First-principles data

## Ca4AsBr5 in C2/m, monoclinic
r²SCAN+rVV10 results
electron occupation of the 4s subshell per arsenic atom: 1.8
band center ε_4s − E_VBM of occupied As states: -9.09 eV
electron occupation of the 4p subshell per arsenic atom: 5.1
band center ε_4p − E_VBM of occupied As states: -0.85 eV
electron occupation of the 4p subshell per bromine atom: 5.7
band center ε_4p − E_VBM of occupied Br states: -3.68 eV

## Y2C electride in R-3m, rhombohedral
r²SCAN+rVV10 results
elongation of the Wulff polyhedron: 1
flatness of the Wulff polyhedron: 1.31
area-weighted mean surface energy from the Wulff construction: 1.13 J m⁻²
E_form (5 nm NP): -0.209 eV per atom

## Li3MnPu2Se6 in C2/m
r²SCAN results
Mn magnetic moment: 4.41 μB
Pu magnetic moment: 4.57 μB

## ZnAs in Cm
r²SCAN results
product of resistivity and electron mean free path along the least favourable axis: 298 ×10⁻¹⁶ Ω m²

## Pt2NiMo in I4/mmm, tetragonal
r²SCAN results
imaginary dielectric function ε2 (interband only) at 3 eV: 28
imaginary dielectric function ε2 (interband only) at 5 eV: 7.9

## BaCuPO4F in P2_12_12_1, orthorhombic, at 600 K
r²SCAN results
lattice component of thermal conductivity (κl): 1.1 W/mK
monoisotopic lattice thermal conductivity: 1.1 W/mK
κ_lat (grain size 100 nm): 1.0 W/mK
lattice thermal diffusivity αL: 0.39 mm²/s
volumetric specific heat at constant volume: 2.86 MJ/(m³ K)
Cv-weighted anharmonic phonon linewidth as % of frequency: 6.8

## InCuTiMg in P4mm, tetragonal
r²SCAN results
imaginary dielectric function ε2 (interband only) at 3 eV: 23
imaginary dielectric function ε2 (interband only) at 5 eV: 6.4

## ZnIr2La2 in C2/c, monoclinic
r²SCAN results
main component Vzz of the EFG tensor at La: 12.3 ×10²¹ V/m²
asymmetry parameter η of the La EFG tensor: 0.83
modulus of the lanthanum nuclear quadrupole coupling e²Qq/h: 61.4 MHz
highest La NQR frequency: 12.2 MHz
main component Vzz of the EFG tensor at Zn: -8.41 ×10²¹ V/m²
asymmetry parameter η of the Zn EFG tensor: 0.33

## alpha-CO in P213, -2.4% uniaxial strain along [001]
DD-RSH-CAM results
median photon energy of the optical transitions: 18.73 eV

## Ta3Mo5 in P4mm
EAM (force field) results
bulk modulus B: 230 GPa

## BiAu2K4As in Amm2, orthorhombic
r²SCAN+rVV10 results
formation energy from the elements: -0.54 eV per atom

## CoLiP2O7 in P2_1, monoclinic
r²SCAN+U results
convex hull distance ΔE_hull: 6 meV atom⁻¹
calculated density: 3.13 g/cm3